Simulation summary

[r2SCAN] monoclinic Na3Cd2RuO6 [C2/m]: magnetic moment = 0.00 μ_B/atom
[r2SCAN] trigonal Pr2O2Se [P-3m1], (10-10) slab, outermost layer a half-occupied layer of Se, subsurface PrO: outward displacement of the outermost Se atoms relative to the slab centre = 0.12 Å
[SOGGA] Rb2CaMgBi2 [P-4m2]: formation energy per atom = -0.57 eV per atom
[r2SCAN] monoclinic K3LiSiO4 [P21/c]: energy above the ground-state hull = 0.0 meV/atom, crystal binding energy relative to isolated atoms = 4.57 eV per atom, crystallographic density Dx = 2.63 g/cm³
[r2SCAN+rVV10] tetragonal PbBi4Sb4Se [I4]: crystallographic density Dx = 8.36 g/cm³, energy relative to the most stable decomposition products = 61 meV/atom, crystal binding energy relative to isolated atoms = 2.80 eV per atom, N(EF) = 0.02 per eV per atom
[HSE06] sapphire (Al2O3), Mg–Mg defect pair (Mg_Al–Mg_Al) (remark: the host may rearrange around Mg_Al–Mg_Al(+2)): E(+2/+1) - E_VBM = 0.02 eV, E_CBM - E(+2/+1) = 8.09 eV
[r2SCAN] Ni5PtCo2 [I4/mmm]: crystallographic density Dx = 11.06 g/cm³, mean nearest-neighbour (NN) spacing = 2.519 Å, a-axis length = 5.038 Å, c = 7.174 Å, mean bond length at the Ni site for 12-fold coordination = 2.525 Å, mean bond length at the Pt site for 12-fold coordination = 2.525 Å
[r2SCAN] Ca2AlSi2 [Immm]: bare conduction-electron plasma energy Ep = 3.98 eV, minimum principal-axis bare plasma energy ħω_p,min = 1.98 eV, lowest plasmon energy = 13.76 eV, solar absorptance of an opaque sample = 50 %, spectral width of the hyperbolic regime = 0.53 eV
[PBEsol+DMFT] tetragonal ZrMn2B2 [I4/mmm], neutral vacant Zr site, 25-site supercell: largest screened d-shell local moment in the paramagnetic phase = 1.166 Bohr magnetons, max. instantaneous d moment = 2.261 Bohr magnetons
[r2SCAN] tetragonal Ca2Pt4P3 [I-4m2], (001) slab, outermost layer a half-occupied layer of Ca, subsurface Pt and, on the other side, outermost layer a half-occupied layer of Ca, subsurface P: average surface formation energy = 1.22 J/m², directionally averaged mean tensile surface stress f = 1.1 N/m
[r2SCAN+rVV10] Y2PI2 [P-3m1]: magnitude of CQ(I) = 86.8 MHz, position of the highest-frequency peak in the iodine NQR spectrum = 26.0 MHz
[r2SCAN] Zr2Co3Si [P63/mmc]: C11 = 367 GPa, C12 = 95.9 GPa, C13 = 123 GPa, C33 = 339 GPa, C44 = 57.5 GPa
[r2SCAN] YScGe [P-62m]: Y 4d partial density of states at the Fermi level per eV per Y atom = 0.39, Sc 3d partial density of states at the Fermi level per eV per Sc atom = 0.52, Ge 4s partial density of states at the Fermi level per eV per Ge atom = 0.007, Ge 4p partial density of states at the Fermi level per eV per Ge atom = 0.10
[r2SCAN] tetragonal LaCoIn5 [P4/mmm]: average QTAIM atomic volume of La = 22.8 Å3, average QTAIM atomic volume of Co = 16.4 Å3, average QTAIM atomic volume of In = 25.1 Å3
[r2SCAN+U] monoclinic Sr3Ti2MoO9 [C2/m]: Ti–O nearest-neighbor distance = 1.92 Å, Mo–O nearest-neighbor distance = 1.98 Å, Sr–O nearest-neighbor distance = 2.76 Å
[PBEsol] orthorhombic TiTa2C3 [Immm]: min. optical phonon freq. at Γ (imag. as negative) = 145.4 1/cm
[r2SCAN] trigonal Zr9C2N4 [P-3c1]: DOS spin polarization at EF = -12 %
[r2SCAN with HSE06 band edges] ErSi on diamond(111) (remark: this method failed its lab check; 4f levels left out): Schottky barrier Φn = 4.08 eV, Schottky barrier Φp = 1.21 eV
[HSE06] cubic SmN [Fm-3m]: S_undoped(600 K) = -223 uV/K, S_undoped(900 K) = -141 uV/K
[r2SCAN] monoclinic La3AuO6 [P2/m]: electron effective mass for density of states calculations = 1.7 m_0, Nc at 300 K = 5.6e+19 per cm³, ΔE to next CB = 2.42 eV, effective mass of a hole (m*h) = 2.0 m_0, hole density-of-states effective mass = 4.1 m_0, valence band effective density of states Nv at 300 K = 2.1e+20 per cm³
[r2SCAN] tetragonal ScCu2Zn2 [I4/mmm]: main component Vzz of the EFG tensor at Sc = 3.56 ×10²¹ V/m², Sc-site field-gradient asymmetry parameter = 0.00, magnitude of CQ(Sc) = 18.9 MHz, position of the highest-frequency peak in the scandium NQR spectrum = 4.05 MHz, main component Vzz of the EFG tensor at Cu = -3.88 ×10²¹ V/m², Cu-site field-gradient asymmetry parameter = 0.00
[r2SCAN] orthorhombic RhPt3In [Cmcm]: magnetic moment = 0.00 μ_B/atom
[r2SCAN] BaAg2Zn4 [I4/mmm]: distance between nearest zinc atoms = 2.58 Å, distance between nearest silver atoms = 2.77 Å, Ba–Zn nearest-neighbor distance = 3.11 Å
[r2SCAN] SrPdPtGa2 [P4/nmm]: ε′(633 nm) = -12, imaginary part of the dielectric function at 633 nm = 10
[r2SCAN+U] orthorhombic CaMnSnO4 [Imma]: main component Vzz of the EFG tensor at Ca = -1.36 ×10²¹ V/m², Ca-site field-gradient asymmetry parameter = 0.43, magnitude of CQ(Ca) = 1.34 MHz, position of the highest-frequency peak in the calcium NQR spectrum = 0.282 MHz, main component Vzz of the EFG tensor at Mn = 5.27 ×10²¹ V/m², Mn-site field-gradient asymmetry parameter = 0.59
[r2SCAN+U] hexagonal FeSc2AlO6 [P-6m2]: crystallographic density Dx = 4.12 g/cm³, energy relative to the most stable decomposition products = 33 meV/atom
[r2SCAN] TmAgSn [P63mc]: C11 = 150 GPa, C12 = 75.5 GPa, C13 = 41.3 GPa, C33 = 125 GPa, C44 = 52.7 GPa
[r2SCAN] Sr2SnRuO6 [Fm-3m]: formation energy per atom = -2.19 eV per atom
[r2SCAN+rVV10 shifted to the HSE06 gap] tetragonal Tl5Se2Cl [P4/ncc]: refractive index n (λ → ∞) = 3.34, optical permittivity ε_opt = 11.2, n(589 nm) = 4.26, birefringence in the long-wavelength limit = 0.025, birefringence at 589 nm = 0.088, threshold energy for direct absorption of 1 per micrometer = 1.04 eV
[HSE06] zinc-blende SiGe [F-43m], Sn on Ge's site next to interstitial O, an ordered alloy (remark: Sn_Ge–O_i(0) can rearrange into a lower defect; Sn_Ge(0) can rearrange into a lower defect): E_bind for EF at the VBM (positive = bound) = -0.10 eV, E_bind for EF at midgap (positive = bound) = -0.10 eV, E_bind for EF at the CBM (positive = bound) = -0.10 eV, E_bind for neutral defects (positive = bound) = -0.10 eV
[HSE06] orthorhombic Ba4MnGa2S6F4 [Cmce], (201) slab, outermost layer S, subsurface Ba, from the bulk band edges: surface electron affinity (EA) = 1.25 eV
[r2SCAN+rVV10] monoclinic C10H12IN3O6S [P21/m]: V/N = 10.0 Å3/atom